{"compound": "Cu4Ni", "space_group": "I4/m, no. 87", "method": "HSE06", "volume of the conventional unit cell (10 atoms) [Å³]": 115.9}
{"compound": "Be2Tc", "space_group": "P-62m, no. 189", "method": "r2SCAN", "unit cell volume [Å³]": 88.02, "number of atoms in the cell": 9, "volume per atom [Å³]": 9.780}
{"compound": "Pt4Nb3", "space_group": "I4/mmm, no. 139", "method": "PBEsol", "cell volume V (14 atoms) [Å³]": 227.6}
{"compound": "Zn2CuO3", "space_group": "P-4m2, no. 115", "method": "r2SCAN", "unit cell volume (Z = 6) [Å³]": 413.3, "volume per atom [Å³]": 11.48}
{"compound": "Ga3B4P7", "space_group": "I-4m2, no. 119", "method": "r2SCAN+rVV10", "conventional cell volume [Å³]": 418.7, "number of atoms in the cell": 28}
{"compound": "Eu4AgAs", "space_group": "Cmmm", "method": "r2SCAN+D3(BJ)", "unit cell volume [Å³]": 362.3, "number of atoms in the cell": 12}
{"compound": "Cu2Tl2SiSe4", "space_group": "Ibam, no. 72", "method": "r2SCAN+rVV10", "unit-cell volume (Z = 4) [Å³]": 833.4}
{"compound": "CaLaGa2Si2", "space_group": "P-3m1", "method": "HSE06", "volume of the unit cell [Å³]": 132.9, "number of atoms in the cell": 6}
{"compound": "Bi3Mn6SeS2", "space_group": "C2/m, no. 12", "method": "HSE06", "volume of the unit cell (24 atoms) [Å³]": 528.7, "volume per atom [Å³]": 22.03}
{"compound": "TlGaAlF7", "space_group": "C2/m", "method": "r2SCAN+rVV10", "conventional cell volume (40 atoms) [Å³]": 526.4, "volume per atom [Å³]": 13.16}
{"compound": "Zr4CN3", "space_group": "Pmmm", "method": "HSE06", "volume of the conventional unit cell (Z = 1) [Å³]": 97.03, "volume per atom [Å³]": 12.13}
{"compound": "ZrNbO4", "space_group": "P21/c", "method": "r2SCAN", "unit cell volume [Å³]": 149.3, "number of atoms in the cell": 12}